Sc3Zr2NbN6 in C2/m
functional: DFT (r2SCAN)
average volume of scandium atoms by Bader partitioning: 8.7 Å³
average volume of zirconium atoms by Bader partitioning: 10.9 Å³
average volume of niobium atoms by Bader partitioning: 11.9 Å³
average volume of nitrogen atoms by Bader partitioning: 12.9 Å³

Ti0.733Zr0.267S3 in P21/m, random alloy
functional: hybrid DFT (HSE06)
computed band gap including spin-orbit coupling: 1.31 eV
computed direct gap Eg^dir: 1.33 eV
computed bandgap bowing coefficient b: 0.12 eV

Hf-Tc-Co-Sn compound HfTcCoSn in F-43m
functional: hybrid DFT (HSE06)
computed direct gap Eg^dir: 0.76 eV

C20H14N2O in P-1
functional: r2SCAN+rVV10
ΔE_hull: 224 meV per atom
cohesive energy (E_coh): 5.38 eV/atom
ρ: 1.37 g/cm3